formula & symmetry & functional & result \\
\hline
RbMnPdCl$_{6}$ & Cm, #8 & r²SCAN+U+rVV10 & unit cell volume (18 atoms) 443.0 Å³ \\
Pb$_{2}$TiSe$_{2}$S$_{2}$ & Fmm2, #42 & HISS & unit cell volume 850.7 Å³; number of atoms in the cell 28 \\
Ag$_{15}$MgCd$_{8}$AlGe$_{7}$Se$_{32}$ & P1, #1 & HSEsol & unit cell volume (Z = 1) 1645 Å³ \\
NbAl & Cmmm, #65 & PBEsol & unit cell volume (4 atoms) 65.55 Å³; volume per atom 16.39 Å³ \\
Au2SiSb & R3m & r2SCAN & unit cell volume (hexagonal axes) 249.6 Å³; number of formula units Z 3; volume per atom 20.80 Å³ \\
MnFe$_{2}$Al$_{3}$ & P4/mmm, #123 & PBEsol & unit cell volume 71.10 Å³; number of atoms in the cell 6 \\
As$_{2}$Se$_{3}$ (arsenic selenide) & R$\bar{3}$m, #166 & HSE06+D3 & unit cell volume (hexagonal axes) 324.4 Å³; number of formula units Z 3 \\
SiS$_{3}$ & P2$_{1}$/c, #14 & r²SCAN+rVV10 & unit cell volume 381.4 Å³; number of atoms in the cell 16; volume per atom 23.84 Å³ \\
GaSc$_{2}$Al$_{2}$N$_{5}$ & C2, #5 & r2SCAN & unit cell volume 242.4 Å³; number of formula units Z 2 \\
Ba1 Mn1 O6 Sr1 W1 & No. 216 & HSE06 & unit cell volume (Z = 4) 536.4 Å³ \\
Au2Ga2Se3Te & C2 & HSE06 & unit cell volume 415.3 Å³; number of formula units Z 2; volume per atom 25.96 Å³ \\
CSiO$_{4}$ & C222$_{1}$, #20 & r2SCAN & unit cell volume 241.3 Å³; number of atoms in the cell 24; volume per atom 10.05 Å³ \\
Li$_{2}$BaSnSTeSe$_{2}$ & Cm, #8 & PBEsol & unit cell volume (Z = 2) 432.0 Å³ \\
As$_{8}$S$_{9}$ & R$\bar{3}$m, #166 & rev-vdW-DF2 & unit cell volume (hexagonal axes, 51 atoms) 1053 Å³ \\
EuGa$_{2}$Se$_{4}$ & Cccm, #66 & r²SCAN+rVV10 & unit cell volume (Z = 4) 723.8 Å³ \\
C$_{2}$ZnN$_{2}$ & I$\bar{4}$2d, #122 & r²SCAN+D3(BJ) & unit cell volume (40 atoms) 815.6 Å³ \\
Rb$_{3}$NaPbO$_{4}$ & P$\bar{1}$, #2 & r2SCAN & unit cell volume (18 atoms) 377.6 Å³ \\
MgHg$_{3}$SeTe$_{3}$ & P3m1, #156 & r2SCAN & unit cell volume 269.3 Å³; number of formula units Z 1 \\
WSiC$_{2}$ & P6$_{3}$mc, #186 & PBEsol & unit cell volume (8 atoms) 92.43 Å³ \\
tetragonal BaTiO3 & P4mm & PBE & unit cell volume (Z = 1) 67.51 Å³; volume per atom 13.50 Å³ \\
chalcopyrite GaAlAs$_{2}$ & - & HSE06 & unit cell volume 366.9 Å³; number of atoms in the cell 16 \\
Co$_{2}$PtPd & P4/mmm, #123 & EAM (force field) & unit cell volume (Z = 2) 104.1 Å³ \\
Ca$_{3}$NiAl$_{3}$Ge$_{2}$ & P$\bar{6}$2m, #189 & r2SCAN & unit cell volume (Z = 1) 178.6 Å³; volume per atom 19.84 Å³ \\
CdCu$_{2}$Zn$_{4}$ & I4/mmm, #139 & r2SCAN & unit cell volume (14 atoms) 202.7 Å³ \\